Simulation summary

r²SCAN predicts that tetragonal Fe<sub>3</sub>Ta<sub>2</sub>Ti (P4/mmm, no. 123) has a magnitude of m<sub>s</sub>(Ti) with SOC of 0.67 μ_B, a magnitude of m<sub>s</sub>(Ta) with SOC of 0.33 μ_B and a total spin magnetic moment with spin-orbit coupling of 2.14 μB per formula unit.

r²SCAN gives hexagonal RuSc<sub>6</sub>As<sub>2</sub> (P-62m, no. 189) a magnetic moment per atom of 0.09 Bohr magnetons per atom.

r2SCAN+rVV10 gives monoclinic Te<sub>3</sub>Se<sub>4</sub> (C2/c, no. 15) a calculated energy gap of 0.00 eV.

r²SCAN gives tetragonal Ni<sub>4</sub>Mg<sub>5</sub>Sc<sub>9</sub> (P4/mmm, no. 123) a plasma frequency of 2.38 eV, a √⟨v_F²⟩ of 2.40 ×10⁵ m/s, a product of resistivity and mean free path of 22.8 ×10⁻¹⁶ Ω m², a minimum unscreened plasma frequency of 1.92 eV, a highest plasma frequency ω<sub>p</sub> in any direction of 3.11 eV and a resistivity scaling figure of merit ρλ for the best axis of 15.8 ×10⁻¹⁶ Ω m².